Calculated properties

| crystal | space group | functional | remark | result |
|---|---|---|---|---|
| Sc3AsTe2 | C2/m, monoclinic | r2SCAN+rVV10 | - | unit-cell volume 565.2 Å³; number of atoms in the cell 24 |
| Pd4Au | Immm, orthorhombic | DFT-HSE06 | doubtful: it relaxed to a cell whose proportions differ from the given one's by over 8% | unit-cell volume (10 atoms) 154.6 Å³; volume per atom 15.46 Å³ |